Task: estimate the r2SCAN result for neutral V_Ga in Mn₂Ga₂Si [P3̄m1, No. 164] (Ga-rich conditions) (remark: ends as Mn on Ga's site beside a vacancy of Mn).
Answer: formation energy before geometry optimization 1.90 eV

Task: estimate the r2SCAN result for neutral V_Mn in BaMn₂Ge₂ [I4/mmm, No. 139] (Mn-rich conditions).
Answer: formation energy before geometry optimization 1.71 eV and variation of the total magnetic moment 4.6 μ_B

Q: What does r2SCAN give for neutral V_Ba in rhombohedral BaTiO₃ [R3m, No. 160] (Ba-rich conditions)?
A: The formation energy before geometry optimization is 10.64 eV and the variation of the total magnetic moment is 0.0 μ_B.

Q: What does r2SCAN give for neutral V_O in CuWO₄ [P1̄, No. 2] (O-rich chemical potentials, position 2i, (x, y, z) = (0.16, 0.77, 0.8))?
A: The formation energy before geometry optimization is 4.28 eV and the variation of the total magnetic moment is 0.1 μ_B.

Task: estimate the r2SCAN+rVV10 result for neutral V_Hf in La₃HfBi₅ [P6₃/mcm, No. 193] (Hf-rich conditions).
Answer: formation energy before geometry optimization 2.28 eV

Task: estimate the r2SCAN result for neutral V_O in Bi₆SeO₁₂ [R3̄, No. 148] (Wyckoff site 18f, x = 0.04, y = 0.16, z = 0.89, O-rich chemical potential) (remark: Another defect let the crystal relax to a form that is 7 meV per atom lower, so the crystal is unstable at 0 K, and these numbers are for the undistorted form).
Answer: formation energy before geometry optimization 2.55 eV and variation of the total magnetic moment 0.0 μ_B

Q: What does r2SCAN give for neutral V_O in BaSr₄O₅ [C2/m, No. 12] (2c site (0, 0, 0.5), under O-rich conditions)?
A: The formation energy before geometry optimization is 6.96 eV and the variation of the total magnetic moment is 0.0 μ_B.

Q: What does r2SCAN give for neutral V_Y in Y₄CS [P2/m, No. 10] (Y-rich growth, Wyckoff site 2m at (0.24, 0, 0.77))?
A: The formation energy before geometry optimization is 2.95 eV and the variation of the total magnetic moment is 2 μ_B.

Q: What does r2SCAN give for neutral V_In in Sr₂Pd₂In [C2/c, No. 15] (In-rich conditions)?
A: The formation energy before geometry optimization is 2.41 eV and the variation of the total magnetic moment is 0.0 μ_B.

Q: What does r2SCAN give for neutral V_Ca in Ca₂ZnN₂ [I4/mmm, No. 139] (Ca-rich conditions)?
A: The formation energy before geometry optimization is 6.54 eV.

Task: estimate the r2SCAN result for a neutral Al vacancy in NdNi2Al3 [P6/mmm] (Al-rich).
Answer: formation energy before geometry optimization 2.55 eV and ΔM_tot (excluding 4f moments) 0.0 μ_B

Task: estimate the r2SCAN result for a neutral Mn vacancy in Mn2Ge [P63/mmc] (site 2c at 1/3 2/3 0.25, Mn-rich).
Answer: formation energy before geometry optimization 0.63 eV and variation of the total magnetic moment 4.2 μ_B

Q: What does r2SCAN give for neutral V_Mn in Sc₃MnGa₃Ge₂ [P6̄2m, No. 189] (Mn-rich conditions)?
A: The formation energy before geometry optimization is 0.99 eV and the variation of the total magnetic moment is 3.6 μ_B.

Task: estimate the r2SCAN result for neutral V_Co in D019 MoCo₃ (Co-rich conditions).
Answer: formation energy before geometry optimization 1.96 eV and variation of the total magnetic moment 1 μ_B

Q: What does r2SCAN give for a neutral F vacancy in BaCuTeF [P4/nmm] (F-rich)?
A: The formation energy before geometry optimization is 6.53 eV and the variation of the total magnetic moment is 1 μ_B.

Q: What does r2SCAN give for neutral V_O in LiCa₃OsO₆ [R3̄c, No. 167] (O-rich conditions)?
A: The formation energy before geometry optimization is 5.55 eV and the variation of the total magnetic moment is 0.0 μ_B.